DFT results

Compound & Space group & Functional & Remark & Result \\
\hline
Ir2CuZn3 & P2/m & PBEsol & doubtful: it relaxed to a cell whose proportions differ from the given one's by over 8% & volume of the unit cell (6 atoms) 78.59 Å³; volume per atom 13.10 Å³ \\
SnTe8Ti2Zr & P2/m, #10 & PBE+D3(BJ) & - & unit cell volume 337.1 Å³; number of formula units Z 1 \\
Cu5Rh & C2/m, #12 & PET-OMat-S (machine-learned potential) & - & cell volume V (12 atoms) 147.5 Å³; volume per atom 12.29 Å³ \\
corundum-type Ga2O3 & - & AM05 & - & unit cell volume (hexagonal axes, 30 atoms) 296.5 Å³ \\